First-principles data

At the DFT (LDA) level, tetragonal ScPd5Al4 (space group P4/mmm, tetragonal) shows a unit cell volume of 143.9 Å³ and a number of formula units Z of 1.
At the DFT-r2SCAN level, cubic Mg4Ir7As6 (space group Im-3m, cubic) shows a cell volume of 533.8 Å³ and a number of atoms in the cell of 34.